First-principles data

* MoS₂, sheet, +1% uniaxial strain along the shortest lattice vector: DFT-HSE06 calculated lowest direct bandgap 2.098 eV
* BiTeI (space group P3m1), sheet, thickness 1 layer: r2SCAN+D3(BJ) energy of cleavage 0.2 J m⁻²
* Ac2BiAs (space group R-3m): r2SCAN+rVV10 heat of formation -1.5 eV/atom
* FeSi₂(20-1) surface (space group C2/m): DFT-PBE ΔE_ads of C* (GGA-PBE) 1.29 eV
* LiTlBeCl₆ (space group P1): r2SCAN+rVV10 ε(0) 9
* BiSbSeTe₂ (space group C2/m), sheet, 2 monolayers: PET-OMat-S+D3(BJ) (machine-learned potential) energy of cleavage 0.4 J m⁻²
* Eu₂ZnN₂ (space group I4/mmm): DFT-r2SCAN net magnetic moment μ 2.8 μB per atom
* YAgSn (space group P63mc): DFT-r2SCAN crystallographic density Dx 7.34 g/cc, E_hull (compound itself excluded from the hull) -80 meV per atom, cohesive energy per atom 4.08 eV/atom, total DOS at the Fermi energy 0.13 per eV per atom
* ordered Sc₀.₇₅Al₀.₂₅N (space group I4/mmm), biaxially strained by -1% in the (001) plane: DFT-PBEsol ε⊥ (normal to the (001) plane) 0.601 %
* Ca2TiO4 (space group P42/ncm): DD-r2SCANH calculated energy band gap 4.5 eV
* Hg3SiS2F6 (space group P-3m1): vdW-DF-cx heat of formation -1.8 eV/atom
* B2 MgAg (space group Pm-3m), (001) in-plane biaxial strain of +4.5%, no out-of-plane cell relaxation: DFT-r2SCAN (remark: without LO-TO splitting) highest Γ-point phonon frequency 172 cm⁻¹